r2SCAN+U gives SrVO3 (Cmcm) an energy of formation of -2.88 eV/atom. r2SCAN+rVV10 gives BaLa₂Se₅Zn (I4/mcm) an energy of formation of -2.04 eV/atom. DFT-LDA gives Ti3Ni3In2Ga (Amm2) (remark: doubtful: it includes the strain energy of another functional's geometry) an energy of formation of -0.43 eV/atom. HSE06+D3(BJ) predicts that HfS₃SeTa (Pm) (remark: doubtful: it includes the strain energy of another functional's geometry) has an energy of formation of -1.42 eV/atom.